## LaAuZn<sub>2</sub>Ge (Imm2, #44)
r²SCAN results
ε″ (interband, 0.5 eV): 19
ε″ (interband, 0.75 eV): 21
ε″ (interband, 1 eV): 22
ε″ (interband, 1.25 eV): 25
ε″ (interband, 1.5 eV): 24
ε″ (interband, 2 eV): 17

## Ba2RhZnN (P4/mmm)
r2SCAN+rVV10 results
ε″ (interband, 0.5 eV): 41
ε″ (interband, 0.75 eV): 23
ε″ (interband, 1 eV): 27
ε″ (interband, 1.25 eV): 19
ε″ (interband, 1.5 eV): 11
ε″ (interband, 2 eV): 10

## NiGaSn (F-43m)
r²SCAN results
ε″ (interband, 3 eV): 10
ε″ (interband, 5 eV): 8.8

## Sc<sub>2</sub>FeNiC (P4/mmm, #123)
r²SCAN results
ε″ (interband, 3 eV): 12
ε″ (interband, 5 eV): 7.5

## LaPdAu<sub>2</sub> (Cmcm, #63)
r²SCAN results
ε″ (interband, 3 eV): 12
ε″ (interband, 5 eV): 7.9

## La<sub>4</sub>SnSbTe<sub>2</sub> (P2/m, #10)
r2SCAN+rVV10 results
ε″ (interband, 0.5 eV): 1.5
ε″ (interband, 0.75 eV): 1.4
ε″ (interband, 1 eV): 4.2
ε″ (interband, 1.25 eV): 8.1
ε″ (interband, 1.5 eV): 8.3
ε″ (interband, 2 eV): 8.0

## Y<sub>12</sub>Ni<sub>5</sub>Ga (Immm, #71)
r²SCAN results
ε″ (interband, 0.5 eV): 56
ε″ (interband, 0.75 eV): 44
ε″ (interband, 1 eV): 39
ε″ (interband, 1.25 eV): 30
ε″ (interband, 1.5 eV): 26
ε″ (interband, 2 eV): 17

## Y<sub>2</sub>Cu<sub>7</sub>Ga<sub>3</sub> (P2/m, #10)
r²SCAN results
ε″ (interband, 3 eV): 11
ε″ (interband, 5 eV): 7.8